3R-MoSe2 [R3m], Mo vacancy by r2SCAN+rVV10 with HSE06 band edges => (1+/0) thermodynamic transition level above the valence band edge 0.06 eV, (1+/0) thermodynamic transition level below the conduction band edge 1.35 eV, (0/1-) thermodynamic transition level above the valence band edge 0.43 eV, (0/1-) thermodynamic transition level below the conduction band edge 0.98 eV, (1-/2-) thermodynamic transition level above the valence band edge 0.84 eV, (1-/2-) thermodynamic transition level below the conduction band edge 0.57 eV
zinc-blende GaAs, complex of a Ga antisite on the As site and a Ga antisite on the As site by DFT-r2SCAN => (1+/0) thermodynamic transition level above the valence band edge -0.06 eV, (0/1-) thermodynamic transition level above the valence band edge 0.22 eV, (1-/2-) thermodynamic transition level above the valence band edge 0.42 eV
β-CdP2, C incorporated on the P sublattice, site 8b at 0.02 0.02 0.63 by DFT-HSE06 => (1+/0) thermodynamic transition level above the valence band edge 0.51 eV, (1+/0) thermodynamic transition level below the conduction band edge 1.63 eV, (0/1-) thermodynamic transition level above the valence band edge 0.58 eV, (0/1-) thermodynamic transition level below the conduction band edge 1.56 eV
AlTaO4 [Pbcn], O vacancy, site 8d at 0.23 0.19 0.08 by r2SCAN with HSE06 band edges (remark: further charges may be stable) => (2+/1+) thermodynamic transition level above the valence band edge 3.77 eV, (2+/1+) thermodynamic transition level below the conduction band edge 1.18 eV, (1+/0) thermodynamic transition level above the valence band edge 4.11 eV, (1+/0) thermodynamic transition level below the conduction band edge 0.84 eV
Cu2SiSe3 [Cc], F on Se's site, site 4a at 0.38 0.42 0.12 by r2SCAN with HSE06 band edges => (1+/1-) thermodynamic transition level above the valence band edge 0.89 eV, (1+/1-) thermodynamic transition level below the conduction band edge 0.51 eV
PtTeSe4 [C2/m], N on Se's site, site 4i at 0.13 0 0.35 by r2SCAN+rVV10 with HSE06 band edges => (0/1-) thermodynamic transition level above the valence band edge 0.01 eV, (0/1-) thermodynamic transition level below the conduction band edge 0.42 eV
tungstenite (WS2) [P63/mmc, #194], P incorporated on the S sublattice by r2SCAN+rVV10 with HSE06 band edges => (0/1-) thermodynamic transition level above the valence band edge 0.10 eV, (0/1-) thermodynamic transition level below the conduction band edge 1.56 eV
La5O2NS4 [C2/m], La vacancy, site 4i at 0.27 0 0.21 by r2SCAN with HSE06 band edges (remark: further charges may be stable) => (1+/1-) thermodynamic transition level above the valence band edge 0.42 eV, (1+/1-) thermodynamic transition level below the conduction band edge 1.85 eV, (1-/3-) thermodynamic transition level above the valence band edge 0.50 eV, (1-/3-) thermodynamic transition level below the conduction band edge 1.78 eV
orthorhombic Ca2VO4Cl [Pbcm, #57], S incorporated on the Cl sublattice by DFT-HSE06 => (3+/2+) thermodynamic transition level above the valence band edge 0.98 eV, (3+/2+) thermodynamic transition level below the conduction band edge 3.95 eV, (2+/1+) thermodynamic transition level above the valence band edge 1.03 eV, (2+/1+) thermodynamic transition level below the conduction band edge 3.90 eV, (1+/0) thermodynamic transition level above the valence band edge 2.01 eV, (1+/0) thermodynamic transition level below the conduction band edge 2.92 eV
monoclinic Mg2CdSe3 [Cc, #9], native Mg interstitial by r2SCAN+rVV10 with HSE06 band edges (remark: further charges may be stable) => (2+/1+) thermodynamic transition level above the valence band edge 2.69 eV, (2+/1+) thermodynamic transition level below the conduction band edge 0.19 eV, (1+/0) thermodynamic transition level above the valence band edge 2.84 eV, (1+/0) thermodynamic transition level below the conduction band edge 0.05 eV
NbO(AsO4) [P4/n], Ni on Nb's site by r2SCAN with HSE06 band edges (remark: further charges may be stable) => (1-/3-) thermodynamic transition level above the valence band edge 2.60 eV, (1-/3-) thermodynamic transition level below the conduction band edge 2.24 eV
ferroelectric orthorhombic HfO2, complex of Si incorporated on the Hf sublattice and N incorporated on the O sublattice by DFT-r2SCAN (remark: some electrons of N_O–Si_Hf(-2) may be the host's own) => (1-/2-) thermodynamic transition level above the valence band edge 4.46 eV